First-principles data

Compound  Symmetry  Case  Method  Remark  Result  measured
(111) holmium stannate pyrochlore surface  -  -  r2SCAN meta-GGA  -  surface energy σ 1.36 J/m2  -
Y6TeSe2S3  C2/m  -  r2SCAN meta-GGA  -  maximum ρλ over the transport axes 65.3 ×10⁻¹⁶ Ω m²  -
In3Ga7Sn2  P2/m  -  r2SCAN meta-GGA  -  unscreened intraband plasma energy 7.28 eV; minimum Drude plasma frequency over polarization directions 6.95 eV; lowest plasmon energy 12.81 eV; localised surface plasmon Q factor (−ε1/ε2) for 633 nm light 1.4; solar-weighted absorptance of an optically thick sample 15 %; T_vis of a 10 nm film 13 %  -
BaFeF4  Cmc21  -  HSE06 hybrid DFT  -  largest atomic magnetic moment 3.43 Bohr magnetons; spontaneous magnetization 0.00 T; energy change from FM to the most stable non-FM ordering -19 meV per magnetic atom  ordered moment 4.2 μB (for Fe)
ordered GeS0.4Se0.4Te0.2  R3m  -  DFT (PBEsol)  doubtful: it relaxed to a cell whose proportions differ from the given one's by over 8%; without LO-TO splitting  highest-frequency Γ mode without LO–TO splitting 246 cm⁻¹  -
monoclinic ZrO2  P21/c  Ge on Zr's site next to N on O's site  r2SCAN meta-GGA  the host may rearrange around N_O(+3)  complex binding energy ((Ge_Zr–N_O)^3+ formed from Ge_Zr^0 + N_O^3+, positive = bound) 2.05 eV  -
Pm-3m HoRh(111) on I4/mmm SnF4(001)  -  -  r2SCAN+rVV10  -  shortest distance across the interface 2.10 Å  -
InSb2Se  C2/m  -  r2SCAN + SOC  The undoped crystal's own electrons and holes change the coefficient by 10 μV/K or more up to 10¹⁹ per cm³ at 300 K, up to 10²⁰ at 600 K and up to 10²⁰ at 900 K, and the second set's often at heavier doping and lower temperature too. Those values hang on the overlap, and on giving electrons and holes the same relaxation time. r2SCAN can close a real gap. HSE06 gives these bands a gap of 0.17 eV  ratio of electrical conductivity to relaxation time at 300 K without doping 1.5 ×10¹⁸ per Ω m s; ratio of electrical conductivity to relaxation time at 600 K without doping 3.9 ×10¹⁸ per Ω m s; ratio of electrical conductivity to relaxation time at 900 K without doping 7.4 ×10¹⁸ per Ω m s  -
MgMnCr4Se8  F-43m  -  r2SCAN shifted to the HSE06 gap  -  static index of refraction (electronic only) 2.89; electronic part of the relative permittivity (εel) 8.37; real part of the complex refractive index at 589 nm 3.62; lowest photon energy with direct absorption coefficient α_dir ≥ 1 μm⁻¹ 1.93 eV; calculated onset–gap separation (E_onset − E_gap) 0.66 eV; lowest photon energy with direct absorption coefficient α_dir ≥ 10 μm⁻¹ 2.29 eV  -
CsSm2CuS4  Cmcm  -  r2SCAN+rVV10 shifted to the HSE06 gap  4f levels left out  calculated onset–gap separation (E_onset − E_gap) 1.32 eV; lowest photon energy with direct absorption coefficient α_dir ≥ 10 μm⁻¹ 3.44 eV; α_direct at λ = 589 nm 0.63 per μm; photovoltaic efficiency limit of a 0.5 μm film from direct optical transitions 11.2 %  -
Cs2CaFeI6  C2/m  -  r2SCAN+U+rVV10 shifted to the HSE06 gap  -  static index of refraction (electronic only) 1.94; electronic part of the relative permittivity (εel) 3.76; real part of the complex refractive index at 589 nm 2.00; Δn(λ → ∞) 0.015; birefringence at 589 nm 0.020; Abbe coefficient 20  -
Hf2Zr3Sb3  P63/mcm  -  r2SCAN meta-GGA  -  spontaneous magnetization 0.085 T; spin polarization at the Fermi level 26 %  -
Y5S4  R-3m  -  r2SCAN meta-GGA  -  maximum ρλ over the transport axes 28.0 ×10⁻¹⁶ Ω m²; spin polarization of the current -16 %  -
(0001) NaTi12B6N6S6 surface  P-62m  -  r2SCAN meta-GGA  -  surface energy σ 0.32 J/m2  -
In5N2PAs2  R3m  -  PET-OMAD-S (machine-learned potential)  -  elastic stiffness c44 21.91 GPa; VRH Poisson's ratio 0.341; empirical Vickers hardness estimate 3.864 GPa; polycrystalline longitudinal sound velocity 4.250 km/s; polycrystalline shear wave velocity 2.088 km/s; elastic-constant Debye temperature TD 248.6 K  -
PtGeSe  Pca21  -  r2SCAN meta-GGA  -  Pt a-axis RMS displacement at 298 K 0.058 Å; u_rms(Pt) along b at 298 K 0.058 Å; r.m.s. amplitude of thermal vibration of Pt along the c-axis at T = 298 K 0.058 Å; Ge a-axis RMS displacement at 298 K 0.065 Å; u_rms(Ge) along b at 298 K 0.066 Å; r.m.s. amplitude of thermal vibration of Ge along the c-axis at T = 298 K 0.066 Å  -
Ru2Ir9Co  P4/mmm  +1% biaxial strain in the (100) plane  SevenNet-l3i5 (machine-learned potential)  -  E(ε) − E(0) 2.974 meV/atom; average in-plane stress (tensile positive) 3.242 GPa  -
manganese trichloride (MnCl3)  R-3  -  PBEsol+DMFT  -  largest paramagnetic-state d-shell local moment at long times 4.082 Bohr magnetons; highest instantaneous on-site magnetic moment of the d electrons 4.180 Bohr magnetons  -
RaPtO3  P63mc  -  r2SCAN meta-GGA  -  formation energy relative to the convex hull 0.0 meV/atom; cohesion energy 4.80 eV atom⁻¹; density ρ 9.50 g/cm³; formation enthalpy with spin-orbit coupling -1.685 eV atom⁻¹  -
Ni3Pt  Pmmn  -  r2SCAN meta-GGA  -  Ni-projected spin moment magnitude from a calculation with spin-orbit coupling 0.88 Bohr magnetons; Pt-projected spin moment magnitude from a calculation with spin-orbit coupling 0.42 Bohr magnetons; net spin magnetic moment including spin–orbit interaction 2.85 μB per formula unit  -
TiRh5  Cmmm  -  r2SCAN meta-GGA  -  G 138 GPa; elastic modulus 352 GPa  -
NaSr2Fe2N3  C2/c  ε_[100] = -3%, uniaxial  r2SCAN meta-GGA  -  calculated smallest valence-to-conduction band gap at the same k-point 0.972 eV  -
Zr5ZnSn3  P63/mcm  119Sn Mössbauer spectrum  r2SCAN meta-GGA  -  isomeric shift of Sn referred to CaSnO3 or SnO2 1.69 mm/s; ΔEQ(Sn) 0.75 mm/s; Sn-site Vzz -7.94 ×10²¹ V/m²; ηQ(Sn) 0.96  -
CaFe2O4-type strontium indate  -  r²SCAN-relaxed geometry  HISS  -  calculated lowest direct bandgap 4.46 eV  band gap 3.6 eV (tunnel structure)
Mg2TiIr5B2  P4/mbm  (110) surface, ending in B over MgIr2  r2SCAN meta-GGA  -  vacuum work function 4.12 eV  -
C14H6AgN7O3  Cm  -  r2SCAN + SOC  -  ratio of electrical conductivity to relaxation time at 900 K without doping 0.00084 ×10¹⁸ per Ω m s  -
BeO(0001)B [P63mc] on Li2O(111) [Fm-3m], lattice match 2  -  -  r2SCAN+rVV10  -  work per unit area to separate the interface into two free surfaces 1.83 J/m2; shortest distance across the interface 1.52 Å; interface dipole Δ 1.02 eV  -
LaTiO2N  P1  -  r2SCAN shifted to the HSE06 gap  -  calculated onset–gap separation (E_onset − E_gap) 0.56 eV; lowest photon energy with direct absorption coefficient α_dir ≥ 10 μm⁻¹ 2.81 eV; α_direct at λ = 589 nm 3.0 per μm; photovoltaic efficiency limit of a 0.5 μm film from direct optical transitions 15.1 %  -
NiPd3In2  P-3m1  lattice parameters set to NiCu3In2 values  HSE06 hybrid DFT  -  lowest zone-center optical phonon frequency (negative if imaginary) 87.68 cm⁻¹  -
Ba2Mg4Zn3Al  P-4m2  -  r2SCAN meta-GGA  -  maximum ρλ over the transport axes 47.8 ×10⁻¹⁶ Ω m²; spin polarization of the current -1 %  -
ordered Cd0.5Zn0.5SiP2  I-4  As incorporated on the Si sublattice, 2b lattice site, (x, y, z) = (0, 0, 0.5), growth limit where this defect forms most easily  r2SCAN with HSE06 band edges  -  formation energy in the +1 charge state with the Fermi level at the valence band maximum 0.00 eV; formation energy in the 0 charge state with the Fermi level at the valence band maximum 1.59 eV; formation energy in the -1 charge state with the Fermi level at the valence band maximum 3.50 eV  -
Lu15ScO24  C2  -  r2SCAN meta-GGA  -  stiffness coefficient c11 269 GPa; stiffness coefficient c12 121 GPa; stiffness coefficient c13 103 GPa; stiffness coefficient c22 249 GPa; stiffness coefficient c23 122 GPa; stiffness coefficient c33 270 GPa  -